Simulation summary

Compound  Space group  Functional  Remark  Result
trigonal Cr$_2$NaK$_3$O$_8$  -  SevenNet-0 (machine-learned potential)  -  cell volume V (14 atoms) 235.3 Å³
Sn$_6$Se$_2$Te$_3$S  C2  r²SCAN+SOC  doubtful: the cells may differ in a second way, such as a distortion that only some of them made, so their differences needn't come from the stated change  cell volume V (24 atoms) 724.2 Å³
Sr2AgAuO4  C2/m  LDA  -  cell volume V (Z = 2) 237.1 Å³
CaAl2  P6/mmm  r²SCAN+rVV10  -  cell volume V 67.44 Å³; number of atoms in the cell 3; volume per atom 22.48 Å³
BiMg$_4$SbP$_2$O$_{12}$  Amm2  r2SCAN  -  cell volume V (Z = 2) 485.7 Å³
SnSi$_2$O$_6$  C222  PET-OMAD-S (machine-learned potential)  -  cell volume V 291.9 Å³; number of formula units Z 2; volume per atom 16.22 Å³
rock-salt PbS  -  LDA  -  cell volume V (8 atoms) 198.5 Å³
Hf$_2$S$_3$Te  Ima2  MACE-MPA-0 (machine-learned potential)  -  cell volume V 609.0 Å³; number of atoms in the cell 24
Sr2Pd2Ag  Immm  HISS  -  cell volume V 250.6 Å³; number of formula units Z 2
MoHgO$_4$  I4$_1$/a  r²SCAN+D4  -  cell volume V 308.6 Å³; number of formula units Z 4
Y6Sn3N2  I4/mmm  PBEsol  -  cell volume V (22 atoms) 529.4 Å³
Ni$_3$CoV$_4$Si$_4$  Pmm2  HISS  -  cell volume V 156.6 Å³; number of atoms in the cell 12; volume per atom 13.05 Å³
BaHfN2  I-42d  LDA  -  cell volume V (Z = 4) 290.2 Å³; volume per atom 18.14 Å³
CoAs2  P21/c  PBEsol  -  cell volume V (Z = 4) 181.1 Å³; volume per atom 15.09 Å³
PdW2N3  P-6m2  r2SCAN  -  cell volume V (6 atoms) 66.36 Å³
NiCoGe$_2$  Pmn2$_1$  PET-OMAD-S (machine-learned potential)  -  cell volume V 103.1 Å³; number of atoms in the cell 8; volume per atom 12.89 Å³